First-principles data

According to r2SCAN meta-GGA, Fe13Rh3 (space group P4/mmm) has a net magnetic moment of 39.14 μB per formula unit.

At the r2SCAN meta-GGA level, Ca15PoS14 (space group Immm) shows a net magnetic moment of 0.00 μB per formula unit.

At the r²SCAN+rVV10 level, MnOF (space group Cmmm) shows a net magnetic moment of 0.00 μB per formula unit.

At the HSE06 hybrid DFT level, CsTlHfO3 (space group Amm2) shows a net magnetic moment of 0.00 μB per formula unit.

At the r2SCAN meta-GGA level, Zn2OSe (space group I-42d) shows a net magnetic moment of 0.00 μB per formula unit.

According to r²SCAN+rVV10, LiGdMg2(BF4)8 (space group P-1) (remark: the magnetic order is undecided) has a net magnetic moment of 7.00 μB per formula unit.

At the optB88-vdW level, Rb4CoAuC4 (space group P-3m1) shows a net magnetic moment of 0.31 μB per formula unit.

At the revTPSS level, BaFeSi4O10 (space group P4/ncc) shows a net magnetic moment of 4.0 μB per formula unit.